Calculated properties

| Formula | Space group | System | Theory | Remark | Electron band mass [m0] |
|---|---|---|---|---|---|
| K2SeSO5 | P1, triclinic | - | LDA | doubtful | 3.19 |
| C9H11ClN2O | P-1, triclinic | at a pressure of 1.5 GPa | HISS | doubtful: the cell may not be fully relaxed | 4.19 |
| C14H14Br4O5 | P-1, triclinic | - | r²SCAN+rVV10 | - | 8.00 |
| Na2AmIO6 | R-3, rhombohedral | - | r²SCAN | - | 4.90 |
| BaSrV4N8 | P-31m | - | r²SCAN | - | 6.80 |
| C5Cl3MnO5Sn | P21/c | +2% biaxial strain in the (001) plane | r²SCAN | - | 1.97 |
| Na3ScSb2Se6 | C2/m, monoclinic | - | r²SCAN+rVV10 | - | 0.50 |
| Sm5Nb2O12 | C2/m | - | r²SCAN | - | 5.00 |
| Ga4PAs2Sb | I-42m, tetragonal | - | PBEsol | - | 0.04 |
| Sn3PtS8 | P-3m1, trigonal | - | r²SCAN+D3(BJ) | - | 0.54 |
| Na3Ca(CO3)(PO4) | P2_1/m, monoclinic | - | r²SCAN | - | 0.65 |
| SnSe | I4/m, tetragonal | ε_biax = +1.6% in the (001) plane, all other strains zero | r²SCAN | - | 0.52 |